First-principles data

Compound  Space group  Case  Theory  Result
chalcopyrite MgSnP2  -  V_P^0 defect, in the phosphorus-rich limit  r²SCAN  E_f 2.14 eV
Cu3TeS  No. 11  -  r²SCAN+rVV10  energy width ΔE of the hyperbolic window 0.28 eV; interband ε2 averaged over 800–2500 nm 12